Calculated properties

barium bismuth tantalum oxide (Ba$_{2}$BiTaO$_{6}$) (P4/mmm) was studied in r2SCAN+rVV10, where its unit-cell volume equals 156.6 Å³, its number of atoms in the cell equals 10 and its volume per atom equals 15.66 Å³. Within PBEsol, cadmium zinc oxide (Cd$_{3}$ZnO$_{4}$) (P$\bar{4}$3m) is found to have a unit cell volume of 119.1 Å³, a number of formula units Z of 1 and a volume per atom of 14.89 Å³. Within r2SCAN+rVV10, Pb$_{2}$S$_{3}$Sn$_{2}$Te (Amm2) is found to have a cell volume V of 426.7 Å³ and a number of formula units Z of 2. Within r²SCAN, GeSb$_{2}$Se$_{4}$ (I$\bar{4}$m2) is found to have a unit cell volume of 365.3 Å³, a number of atoms in the cell of 14 and a volume per atom of 26.09 Å³. Within PET-OMat-S (machine-learned potential), Al$_{3}$Bi$_{2}$GaSb$_{2}$ (Fmm2) is found to have a cell volume of 1019 Å³ and a number of formula units Z of 4. Within PBEsol, titanium hafnium germanide (TiHf$_{2}$Ge$_{6}$) (C222) is found to have a volume of the conventional unit cell (Z = 2) of 300.4 Å³. Zr4AlIn (Pmma) was studied in PBEsol, where its unit-cell volume equals 249.7 Å³ and its number of formula units Z equals 2. Ta3V5Mo4Os4 (P-43m) was studied in SevenNet-l3i5 (machine-learned potential), where its unit cell volume equals 240.0 Å³ and its number of formula units Z equals 1. Zr2GaN (R3m) was studied in r²SCAN, where its conventional cell volume (hexagonal axes) equals 193.7 Å³ and its number of formula units Z equals 3. Within PBE, Ge$_{2}$N$_{4}$SiSn (I$\bar{4}$) is found to have a volume of the conventional unit cell of 231.6 Å³ and a number of formula units Z of 2. CaO$_{6}$SrTiZr (P4$_{2}$/m) was studied in PBE, where its cell volume (20 atoms) equals 256.1 Å³. intermetallic La$_{2}$AgAl$_{7}$ (P4mm) was studied in r2SCAN+rVV10, where its unit cell volume equals 209.4 Å³ and its number of atoms in the cell equals 10. Within PBE+D3(BJ), W2ReS6 (Cm) is found to have a unit-cell volume (18 atoms) of 308.5 Å³. Within LDA, SrAgAs (P63/mmc) is found to have a unit cell volume of 139.7 Å³, a number of formula units Z of 2 and a volume per atom of 23.29 Å³. barium strontium nickel oxide (BaSrNi$_{2}$O$_{6}$) (P$\bar{6}$m2) was studied in r2SCAN+rVV10, where its unit cell volume equals 124.1 Å³ and its number of atoms in the cell equals 10. Within HSE06, GeMoPdSi (Pmn2$_{1}$) is found to have a unit cell volume (8 atoms) of 120.2 Å³. Within PET-OMat-S (machine-learned potential), Be$_{2}$CGe (P6$_{3}$/mmc) (remark: doubtful: it relaxed to a cell whose proportions differ from the given one's by over 8%) is found to have a cell volume V (8 atoms) of 97.94 Å³ and a volume per atom of 12.24 Å³. Within PBEsol, AgO$_{3}$Se (P2$_{1}$/m) is found to have a volume of the unit cell (Z = 4) of 242.6 Å³ and a volume per atom of 12.13 Å³. Within HSE06, Ag$_{2}$GeS$_{4}$Zn (I$\bar{4}$2m) is found to have a cell volume (16 atoms) of 348.2 Å³ and a volume per atom of 21.76 Å³. Within r2SCAN+D3(BJ)-ATM, C5H6N2O4 (P-1) is found to have a unit cell volume of 316.4 Å³, a number of formula units Z of 2 and a volume per atom of 9.305 Å³. O$_{9}$TeW$_{2}$ (Cmmm) was studied in PET-OMat-S (machine-learned potential), where its volume of the conventional unit cell (Z = 2) equals 340.1 Å³. Within PBE, C$_{8}$Si$_{7}$Sn (R3m) is found to have a unit cell volume (hexagonal axes) of 537.0 Å³, a number of formula units Z of 3 and a volume per atom of 11.19 Å³. Within rev-vdW-DF2, GeS$_{2}$ (P3$_{1}$21) is found to have a unit cell volume of 205.6 Å³ and a number of formula units Z of 3. intermetallic LaIr$_{3}$ (R$\bar{3}$m) was studied in r²SCAN, where its cell volume V (hexagonal axes) equals 669.6 Å³, its number of formula units Z equals 9 and its volume per atom equals 18.60 Å³. Within PBE, intermetallic WMo$_{3}$ (P4/mmm) is found to have a volume of the unit cell (4 atoms) of 63.32 Å³. Within r2SCANh, LuMnO3 (P63cm) is found to have a cell volume of 355.5 Å³ and a number of atoms in the cell of 30. Within PBEsol, B1 SbY is found to have a unit-cell volume of 229.0 Å³ and a number of formula units Z of 4. Within r2SCAN+rVV10, strontium copper scandium telluride (SrCuScTe$_{3}$) (Cmcm) is found to have a cell volume of 659.8 Å³, a number of atoms in the cell of 24 and a volume per atom of 27.49 Å³. Within rev-vdW-DF2, BrHgI (Cmc2$_{1}$) is found to have a cell volume V (Z = 4) of 434.5 Å³. Within PBE+U, Cs$_{2}$MnO$_{6}$Se$_{2}$ (R$\bar{3}$m) is found to have a cell volume V (hexagonal axes) of 628.3 Å³, a number of atoms in the cell of 33 and a volume per atom of 19.04 Å³. Within PBEsol, rhombohedral Al$_{4}$C$_{3}$ (R$\bar{3}$m) is found to have a unit cell volume (hexagonal axes, Z = 3) of 241.2 Å³. Within PBEsol, aluminum gallium nitride (AlGaN$_{2}$) (P4/mmm) is found to have a unit cell volume of 35.50 Å³ and a number of formula units Z of 1.